1. PtCdSi [#129]: r2SCAN volume of the conventional unit cell 111.1 Å³, number of atoms in the cell 6